First-principles data

| Formula | Symmetry | Method | Result |
|---|---|---|---|
| ScZr4N5 | I4/m | DFT-r2SCAN | N_3d(EF) of Sc in states/(eV·Sc atom) 0.32; N_4d(EF) of Zr in states/(eV·Zr atom) 0.50; N_2p(EF) of N in states/(eV·N atom) 0.099 |
| Ni2MnGe | P4/mmm | DFT-r2SCAN | N_3d(EF) of Ni in states/(eV·Ni atom) 0.43; N_3d(EF) of Mn in states/(eV·Mn atom) 0.35; N_4s(EF) of Ge in states/(eV·Ge atom) 0.052; N_4p(EF) of Ge in states/(eV·Ge atom) 0.32 |
| LaPd2SnP | P4/nmm | DFT-r2SCAN | N_5d(EF) of La in states/(eV·La atom) 0.40; N_4f(EF) of La in states/(eV·La atom) 0.081; N_4d(EF) of Pd in states/(eV·Pd atom) 0.26; N_5s(EF) of Sn in states/(eV·Sn atom) 0.052; N_5p(EF) of Sn in states/(eV·Sn atom) 0.26; N_3p(EF) of P in states/(eV·P atom) 0.45 |
| Ca8MgGa2 | Immm | DFT-r2SCAN | N_3d(EF) of Ca in states/(eV·Ca atom) 0.40; N_4s(EF) of Ga in states/(eV·Ga atom) 0.011; N_4p(EF) of Ga in states/(eV·Ga atom) 0.32 |